Computed values

We ran r2SCAN on Y3CmZr4O14 (R-3m) and found that its computed minimum direct band gap is 2.80 eV.
When GaF3 (Cmcm) is calculated with r2SCAN, the one-dimensional r.m.s. amplitude of vibration of gallium atoms at 0 K is 0.037 angstrom and the one-dimensional r.m.s. amplitude of vibration of fluorine atoms at 0 K is 0.061 angstrom.
We ran r2SCAN+rVV10 with HSE06 band edges on a missing sulfur atom (VS) in Dy4S4Te3 (C2/m) (on the 4g position, fractional coordinates 0, 0.28, 0) (remark: further charges may be stable) and found that its spectral width of the emission at room temperature (h⁺ capture, initial q = +1) is 0.46 eV.
When GaInS3 (P6_3/mmc) is calculated with r2SCAN+D3(BJ), the conduction-band effective mass is 0.09 m₀.
We ran r2SCAN on InNaO6Si2 pyroxene (T/K = 600) and found that its frequency ω at which the normalized cumulative κL reaches 50% is 82 cm-1 and its frequency ω at which the normalized cumulative κL reaches 90% is 650 cm-1.
We ran r2SCAN+rVV10 on BaCaCl8Sr2 (Pmmm) and found that its barium electric field gradient (Vzz) is 0.75 ×10²¹ V/m², its Ba-site field-gradient asymmetry parameter is 0.92, its modulus of the barium nuclear quadrupole coupling e²Qq/h is 4.26 MHz, its position of the highest-frequency peak in the barium NQR spectrum is 2.41 MHz, its strontium electric field gradient (Vzz) is 0.44 ×10²¹ V/m² and its Sr-site field-gradient asymmetry parameter is 0.78.
When the arsenic self-interstitial (As_i) in luzonite Ga0.75Al0.25As (P-43m) is calculated with r2SCAN with HSE06 band edges, the E_ZPL (hole capture, initial charge 0) is 0.90 eV and the lattice reorganization energy λ (h⁺ capture, initial q = 0) is 0.77 eV.
We ran r2SCAN on O4SrY2 (Fd-3m) (T/K = 600) and found that its frequency at 50% cumulative lattice thermal conductivity for 100 nm grains is 72 cm-1 and its frequency at 90% cumulative lattice thermal conductivity for 100 nm grains is 182 cm-1.
When La3GaSi (P21/m) is calculated with r2SCAN, the real permittivity ε′ at 633 nm is -2.3 and the imaginary part of the dielectric function at 633 nm is 19.
We ran r2SCAN+rVV10 on CaCe2Rb2S6 (C2/m) and found that its rubidium electric field gradient (Vzz) is -5.10 ×10²¹ V/m², its Rb-site field-gradient asymmetry parameter is 0.21, its modulus of the rubidium nuclear quadrupole coupling e²Qq/h is 16.5 MHz, its position of the highest-frequency peak in the rubidium NQR spectrum is 8.29 MHz, its calcium electric field gradient (Vzz) is 1.41 ×10²¹ V/m² and its Ca-site field-gradient asymmetry parameter is 0.38.
When Np2ScTe6Tl3 (C2/m) is calculated with HSE06, the computed minimum direct band gap is 1.18 eV.
Experiment gives B (β-B, R-3m) a thermal conductivity of 27 W/(m K). When alpha-rhombohedral B is calculated with Boltzmann equation in r2SCAN, the relative coherence contribution to the lattice thermal conductivity at room temperature (BTE, r2SCAN) is 0.33 %, the ratio of largest to smallest principal lattice thermal conductivity at room temperature from the phonon Boltzmann equation at the r²SCAN level is 1.94, the lattice contribution to the thermal conductivity along the least conducting axis at room temperature, calculated by solving the BTE with the r²SCAN functional is 88.76 W/m-K, the average frequency-normalised phonon linewidth at room temperature (Boltzmann transport, r2SCAN) is 0.22 % and the avg. lattice thermal conductivity (LTC) at room temperature with the r2SCAN meta-GGA is 116.51 W/m-K.
We ran PBEsol on Fe5PdNi6 (Cmmm) (-4.5% uniaxial strain along [100]) and found that its longest center-to-vertex distance in the Ni coordination polyhedron is 2.650 angstrom and its average strain perpendicular to the loading direction is 1.917 %.
When CsAcGeS4 (P21/m) is calculated with r2SCAN+rVV10, the distance to the convex hull is 0.0 meV/atom, the E_coh per atom is 4.58 eV/atom, the crystallographic density Dx is 4.51 g/cc and the formation enthalpy with spin-orbit coupling is -1.580 eV/atom.
We ran r2SCAN on SrAu3Ga5 (Cmcm) and found that its Au 5d PDOS per atom integrated over occupied states is 9.6, its centroid of the occupied Au 5d PDOS (EF = 0) is -5.41 eV, its Ga 4s PDOS per atom integrated over occupied states is 1.2, its centroid of the occupied Ga 4s PDOS (EF = 0) is -6.47 eV, its Ga 4p PDOS per atom integrated over occupied states is 2.3 and its centroid of the occupied Ga 4p PDOS (EF = 0) is -3.97 eV.
Measurements on BrLi (rock salt, Fm-3m) find a band gap of 7.6 eV (mostly low-temperature values). When wurtzite BrLi is calculated with HSE06, the computed minimum direct band gap is 6.15 eV.
When In substituting for Ag in Au3Ag2Sn2 (C2/m) (1 in 8) is calculated with PET-OMAD-S (machine-learned potential), the ΔE_sub is 0.0 eV.
We ran r2SCAN on Bi6NbO12 (R-3) and found that its Fermi-level DOS including spin-orbit effects is 0.49 per eV per atom.
When F12K3Zn4 (Im-3m) is calculated with r2SCAN, the ωp is 1.93 eV, the root-mean-square Fermi velocity is 2.46 ×10⁵ m/s and the figure of merit ρ0λ is 32.8 ×10⁻¹⁶ Ω m².
We ran PBEsol on InTa3 (P4/mmm) (biaxially strained by +2.4% in the (100) plane) and found that its mean atomic volume is 19 Å³/atom.
When Pt6TaV (Cmmm) is calculated with PET-OMat-S (machine-learned potential), the GH is 101.2 GPa, the E_Hill is 266.7 GPa, the highest Γ-point phonon frequency of the simulation cell is 183.2 cm-1, the E_mix (ref. VPt3 and TaPt3, both I4/mmm) is 3.255 meV/atom, the VRH Poisson's ratio is 0.318 and the longitudinal sound speed in the polycrystalline material is 4.486 km/s.
When Cu2La2O2STe (P4mm) is calculated with r2SCAN, the Kurtz–Perry effective second-harmonic generation coefficient dKP is 2.31 pm/V, the largest nonlinear optical coefficient d with fundamental and second harmonic polarised in the same direction is 4.22 pm/V and the Miller δ is 0.009 pm/V.
We ran HSE06 on Se3V2(001) (P-1) (7.8-Å-thick slab) (remark: not the ground state) and found that its computed bandgap energy is 0.9 eV.
When BHN2Sr2 (Pnma) is calculated with r2SCAN, the dNN(B–N) is 1.33 angstrom and the dNN(Sr–H) is 2.50 angstrom.
We ran r2SCAN on Cr2Na2O7 (P-1) and found that its average QTAIM charge of Na is 0.91 e, its average QTAIM charge of Cr is 2.19 e and its average QTAIM charge of O is -0.89 e.
When EuIn (P4/mmm) is calculated with r2SCAN, the Eu 5d PDOS per atom integrated over occupied states is 1.6, the centroid of the occupied Eu 5d PDOS (EF = 0) is -2.37 eV, the Eu 4f PDOS per atom integrated over occupied states is 6.8, the centroid of the occupied Eu 4f PDOS (EF = 0) is -0.46 eV, the In 5s PDOS per atom integrated over occupied states is 1.2 and the centroid of the occupied In 5s PDOS (EF = 0) is -5.39 eV.
We ran r2SCAN on PtSc2Si (P2_1/m) and found that its silicon electric field gradient (Vzz) is 2.04 ×10²¹ V/m² and its Si-site field-gradient asymmetry parameter is 0.71.
When CrGa3Ru4 (I4/mmm) is calculated with PBEsol, the K0 is 243 GPa.
We ran TM on Cs2F6Pt (P-3m1) and found that its computed minimum vertical band gap is 3.002 eV.
When AlLa2O6V (P2_1/c) is calculated with r2SCAN with spin–orbit coupling, the μ_orb of V (spins ∥ b) is -0.037 μ_B.
We ran r2SCAN on InGa2AlSb4 (Amm2) (-2% biaxial strain in the (100) plane) and found that its lowest Γ-point phonon frequency excluding acoustic modes (imaginary reported as negative) is 35.02 cm-1.
When the a-Hf2Ta2O9/4H-SiC heterojunction is calculated with r2SCAN (remark: a learned potential made the glass), the dielectric film density is 7.56 g/cc and the insulator's high-frequency relative permittivity ε∞ is 3.90.